Calculated properties

We ran r²SCAN+rVV10 on a NbP (001)/PtAl (100) junction and found that its shortest distance across is 2.69 Å.
When C16H12FIO2S (P-1, No. 2) is calculated with HSE06, the calculated least direct gap is 4.23 eV, the calculated band gap with spin-orbit coupling is 4.22 eV and the calculated least direct gap with spin-orbit coupling is 4.22 eV.
When sodium copper arsenide (Na2CuAs) (Cmcm, No. 63) (+2% uniaxial strain along [001]) is calculated with LDA, the energy relative to the unstrained cell is 1.400 meV/atom and the uniaxial stress, positive in tension is 1.116 GPa.
When MgCoNiAl (F-43m) is calculated with r²SCAN, the electrons per atom (filled shells, Co 3d) is 8.1, the band centre from the Fermi level (filled shells, Co 3d) is -1.70 eV, the electrons per atom (filled shells, Ni 3d) is 9.0, the band centre from the Fermi level (filled shells, Ni 3d) is -1.92 eV, the electrons per atom (filled shells, Al 3p) is 2.9 and the band centre from the Fermi level (filled shells, Al 3p) is -3.31 eV.
When rubidium iron palladium fluoride (RbFePdF6) (P312, No. 149) is calculated with r²SCAN+U, the site moments (Fe) is 4.09 μB and the site moments (Pd) is -1.42 μB.
We ran r²SCAN on rubidium aluminum tin silicide (Rb2Al2SnSi) (P4mm, No. 99) and found that its plasma frequency is 2.45 eV, its rms Fermi velocity is 6.30 ×10⁵ m/s, its resistivity times mean free path is 55.9 ×10⁻¹⁶ Ω m², its lowest plasma frequency is 0.21 eV, its highest plasma frequency is 2.99 eV and its resistivity times mean free path along best axis is 37.4 ×10⁻¹⁶ Ω m².
When potassium plumbate (P63/mcm, No. 193) (at 300 K) is calculated with r²SCAN, the cubic forces at classical thermal displacements percent of harmonic is 21, the four phonon percent of heat carrying phonons scattering is 9 and the tunnelling percent of conductivity is 9.
We ran r²SCAN+rVV10 on hafnium telluride (Hf3Te2) (I4/mmm, No. 139) (at 300 K) (remark: metallic, and in good metals electrons carry most of the heat; the lattice part leaves out scattering by electrons, so may be too high) and found that its electronic thermal conductivity by Wiedemann Franz at 300 K (r2SCAN) is 12 W/(m K), its lattice thermal conductivity (a) is 12 W/(m K), its lattice thermal conductivity (b) is 12 W/(m K) and its lattice thermal conductivity (c) is 1.3 W/(m K).